Computed values

Sc4Ir3Pd (P4/mmm) by r2SCAN => optical reflectivity R at 450 nm 32 %, optical reflectivity R at 550 nm 51 %, optical reflectivity R at 633 nm 62 %, optical reflectivity R at 650 nm 63 %
La3Mg2Au3In (Amm2) by r2SCAN => elastic constant C44 23.5 GPa, elastic constant C55 31.2 GPa, elastic constant C66 37.4 GPa
C9H7N5 (P-1) by r2SCAN+rVV10 shifted to the HSE06 gap => n(589 nm) at 53° from c 1.64, principal refractive index at 589 nm (26° from a) 1.86, n(589 nm) at 35° from the b axis 2.01
a-SiO2, antisite Si on the O site, arithmetic mean over sites by HSE06 (remark: this method failed its lab check; a learned potential made the glass; HSE06 spreads holes too much in silica) => U_eff (q = +1) 0.85 eV, U_eff (q = 0) 2.43 eV, U_eff (q = -1) 0.96 eV
R-3m Ba2PCl(10-14) on Fm-3m PbSe(110) by r2SCAN+rVV10 with HSE06 band edges => Ev(Ba2PCl) - Ev(PbSe) -0.488 eV, Ec(Ba2PCl) - Ec(PbSe) 1.02 eV
HfAuGa (P-6m2), neutral vacant Ga site by r2SCAN => net moment change per monovacancy (ΔM_vac) 0.00 μ_B
CrV(P2O7)2 (P1) by r2SCAN+U => conduction-band effective mass 3.40 m_0
Ba3Sc4O9 (R-3m), La substituting for Ba, 6c site (0, 0, 0.42) by HSE06 => transition level ε(+/0) measured from the VBM 4.09 eV, transition level ε(+/0) measured down from the CBM 0.86 eV